First-principles data

| Formula | Symmetry | Theory | Remark | Result | experimental value |
|---|---|---|---|---|---|
| C20H24N8O6S6 | P-1, triclinic | r2SCAN+rVV10 | - | energy above hull 206 meV/atom; cohesive energy 4.66 eV/atom; density 1.67 g/cm³ | - |
| Cs2TlVF6 | R-3m, rhombohedral | r2SCAN+U | - | energy above hull 0.0 meV/atom; density 5.36 g/cm³; formation energy with spin-orbit coupling -2.929 eV/atom | Cs2TlVF6 (elpasolite, Fm-3m): density 5.38 g/cm³ (powder) |
| half-Heusler TbNiSb | - | r2SCAN | 4f levels left out | energy above hull 0.0 meV/atom; density 8.88 g/cm³; formation energy with spin-orbit coupling -1.010 eV/atom | - |
| HfRuI6 | P-31m, trigonal | r2SCAN+rVV10 | - | energy above hull 0.0 meV/atom; cohesive energy 3.45 eV/atom; density 6.06 g/cm³; formation energy with spin-orbit coupling -0.673 eV/atom | - |